DFT results

At the GGA-PBEsol level, Ni2N [#60] shows a unit-cell volume of 110.9 Å³ and a number of formula units Z of 4.